At the DFT (r2SCAN) level, FeCo3 (I4/mmm, #139) shows a plasma frequency of 6.81 eV, a √⟨v_F²⟩ of 5.78 ×10⁵ m/s, a ρλ of 7.74 ×10⁻¹⁶ Ω m², a lowest Drude plasma frequency of 6.65 eV, a maximum plasma frequency of 6.89 eV and a ρλ product along the best axis of 7.32 ×10⁻¹⁶ Ω m².
According to DFT (r2SCAN), CoNi3Cu (R3m, #160) has a plasma frequency of 6.78 eV, a √⟨v_F²⟩ of 4.61 ×10⁵ m/s, a ρλ of 6.10 ×10⁻¹⁶ Ω m², a lowest Drude plasma frequency of 5.79 eV, a maximum plasma frequency of 7.22 eV and a ρλ product along the best axis of 5.03 ×10⁻¹⁶ Ω m².
According to DFT (r2SCAN), MgZr3O (Cmcm, #63) has a plasma frequency of 2.91 eV, a √⟨v_F²⟩ of 3.28 ×10⁵ m/s, a ρλ of 19.8 ×10⁻¹⁶ Ω m², a lowest Drude plasma frequency of 1.74 eV, a maximum plasma frequency of 3.99 eV and a ρλ product along the best axis of 11.3 ×10⁻¹⁶ Ω m².